[DFT-LDA] Zr3Ga (space group P63/mmc, no. 194): unit cell volume = 155.1 Å³, number of atoms in the cell = 8, volume per atom = 19.38 Å³
[DFT-LDA] AlB2 (space group P6/mmm, no. 191): unit cell volume = 24.92 Å³, number of formula units Z = 1
[r2SCAN+D3(BJ)] In2TaNbO8 (space group P2, no. 3): unit cell volume (12 atoms) = 144.0 Å³
[DFT (PBEsol)] Al2V3Mo2 (space group R-3m, no. 166): unit cell volume (hexagonal axes, Z = 3) = 298.5 Å³
[r2SCAN meta-GGA] NbC (space group Amm2, no. 38): unit cell volume = 46.38 Å³, number of formula units Z = 2
[DFT (PBEsol)] Ba3Mg3SbAs2H3 (space group R3, no. 146): unit cell volume (hexagonal axes, 36 atoms) = 808.9 Å³
[PET-MAD-S 1.6 (machine-learned potential)] Al2TeS (space group Fmmm, no. 69): unit cell volume = 804.6 Å³, number of formula units Z = 8, volume per atom = 25.15 Å³
[HSE06+D3] Cu4I3Br (space group P-43m): unit cell volume = 203.6 Å³, number of atoms in the cell = 8